Computed values

Al3GaSb2Bi2 (space group C2) / PET-OMat-S+D3(BJ) (machine-learned potential) / unit cell volume (16 atoms): 489.5 Å³
orthorhombic Ta$_{2}$Nb$_{2}$AsBi$_{3}$ (space group No. 25) / r2SCAN / volume of the conventional unit cell: 173.0 Å³ / number of formula units Z: 1
MgIn2Te4 (space group P-42m) / PET-OMat-S (machine-learned potential) / volume of the conventional unit cell (Z = 1): 258.4 Å³ / volume per atom: 36.91 Å³
Zr2TiO6 (space group Pbcn) / r2SCAN / volume of the conventional unit cell (Z = 4): 393.5 Å³
orthorhombic SiSe$_{2}$ (space group No. 72) / HSE06+D3 / cell volume: 315.1 Å³ / number of atoms in the cell: 12 / volume per atom: 26.26 Å³
tetragonal Ca-Cu-In compound CaCuIn$_{3}$ (space group No. 107) / r2SCAN / cell volume: 236.7 Å³ / number of formula units Z: 2
orthorhombic AgGaSnSe$_{4}$ (silver gallium tin selenide) (space group No. 74) / r2SCAN / volume of the unit cell (Z = 4): 685.3 Å³ / volume per atom: 24.48 Å³
tetragonal Ni-Rh-Al compound NiRhAl$_{2}$ (space group No. 123) / PBEsol / unit cell volume (Z = 1): 49.89 Å³ / volume per atom: 12.47 Å³
omega-Nb (space group P6/mmm) / revTPSS / cell volume V (3 atoms): 54.95 Å³
monoclinic Bi$_{3}$Sb$_{5}$P$_{6}$Se$_{2}$ (space group No. 8) / HSE06 (remark: doubtful: it relaxed to a cell whose proportions differ from the given one's by over 8%) / conventional cell volume (Z = 2): 817.8 Å³ / volume per atom: 25.56 Å³
Sn6GeC5 (space group P3m1) / r2SCAN / unit cell volume: 221.0 Å³ / number of formula units Z: 1
monoclinic Cu$_{2}$NiGeO$_{5}$ (space group No. 12) / r2SCAN / volume of the unit cell (Z = 4): 420.9 Å³
hexagonal Fe-Co-In compound FeCoIn (space group No. 194) / r2SCAN / conventional cell volume (Z = 2): 86.24 Å³
MnAlIn (space group Imma) / HSE06 (remark: not the ground state) / conventional cell volume (Z = 4): 252.8 Å³ / volume per atom: 21.07 Å³
vacancy-ordered double perovskite Rb$_{2}$SnBr$_{6}$ (space group No. 225) / r2SCAN / cell volume V (Z = 4): 1243 Å³
tetragonal W-Ni-Al compound W$_{2}$NiAl$_{5}$ (space group No. 123) / EAM (force field) / unit cell volume: 128.7 Å³ / number of formula units Z: 1
wurtzite SiGe / r2SCAN / unit cell volume: 85.79 Å³ / number of formula units Z: 2 / volume per atom: 21.45 Å³
LiVF3 (space group R-3) / HSE06 / cell volume (hexagonal axes, Z = 6): 329.4 Å³ / volume per atom: 10.98 Å³
rhombohedral Ce$_{4}$Fe$_{3}$B$_{6}$ (cerium iron boride) (space group No. 166) / r2SCAN / unit cell volume (hexagonal axes): 538.2 Å³ / number of formula units Z: 3
monoclinic Zn$_{2}$Hg$_{2}$SSe$_{3}$ (space group No. 8) / Stillinger-Weber (force field) / unit-cell volume (16 atoms): 394.2 Å³
hexagonal Ti-Co compound Ti$_{3}$Co$_{13}$ (space group No. 187) / PBEsol / conventional cell volume (Z = 1): 176.2 Å³
orthorhombic K$_{3}$BN$_{2}$ (space group No. 58) / r²SCAN+rVV10 / volume of the conventional unit cell: 220.8 Å³ / number of atoms in the cell: 12
tetragonal K$_{2}$PtH$_{4}$ (potassium platinum hydride) (space group No. 123) / r2SCAN / unit cell volume (7 atoms): 125.0 Å³ / volume per atom: 17.86 Å³
orthorhombic BaCaSiS$_{4}$ (space group No. 62) / r2SCAN / unit cell volume: 725.5 Å³ / number of formula units Z: 4 / volume per atom: 25.91 Å³